Simulation summary

[r2SCAN meta-GGA] CaMgSn (P4/nmm, No. 129): net magnetic moment = 0.00 μB per formula unit
[r2SCAN+rVV10] Au3Cs4F (I-4m2, No. 119): net moment = 0.00 μB/formula unit
[AM05] Al2Co3Se6 (R3, No. 146) (remark: another spin order may be lower): magnetic moment per formula unit = 7.40 μB
[r2SCAN meta-GGA] GeY2Zn3 (Pmc2_1, No. 26): magnetic moment = 0.00 μB/formula unit
[r2SCAN meta-GGA] hexagonal praseodymium(III) oxide (remark: 4f moments left out): net moment per formula unit = 0.00 μB
[r2SCAN meta-GGA] AuBr4KO12 (P1, No. 1): total spin moment per formula unit = 0.00 μB
[r2SCAN meta-GGA] GaMn2S4 (Fd-3m, No. 227): magnetic moment = 8.97 μB/formula unit
[r2SCAN+rVV10] Na3ScBr6 (R3): net magnetic moment = 0.00 μB/formula unit